Simulation summary

formula	space group	case	theory	result
MgCu2SiS4	Pmn21	+0.5% biaxial strain in the (001) plane	PBEsol	lowest optical phonon at the zone centre (negative if imaginary) 58.25 cm⁻¹; mean electronic relative permittivity 6.887; long-wavelength refractive index (mean over directions) 2.624
η-Ti3N2	-	under 20 GPa	GFN1-xTB (tight binding)	lowest optical phonon at the zone centre (negative if imaginary) 166.1 cm⁻¹
Ca2SrBaO2Se2	P3m1, no. 156	-	r2SCAN	lowest optical phonon at the zone centre (negative if imaginary) 52.49 cm⁻¹
Sn4S3Se3Te2	P3m1, no. 156	-	r2SCAN+rVV10	lowest optical phonon at the zone centre (negative if imaginary) 15.83 cm⁻¹
Ga2Zn3O6	R3m, no. 160	-	r2SCAN	lowest optical phonon at the zone centre (negative if imaginary) 56.17 cm⁻¹; mean lattice thermal conductivity at 300 K 9.782 W/(m K); lattice thermal conductivity across the c axis at 300 K 10.88 W/(m K); lattice thermal conductivity along the c axis at 300 K 7.595 W/(m K); mean lattice thermal conductivity at 300 K with a single isotope of each element 10.05 W/(m K)
Co2Al3	R-3m	-	PBEsol	lowest optical phonon at the zone centre (negative if imaginary) 80.96 cm⁻¹
PdFe7	I4/mmm, no. 139	-	SevenNet-0 (machine-learned potential)	lowest optical phonon at the zone centre (negative if imaginary) 73.65 cm⁻¹
AgLaMg4	P4/mmm, no. 123	using the Mg4ScAg cell parameters	HSE06	lowest optical phonon at the zone centre (negative if imaginary) 76.09 cm⁻¹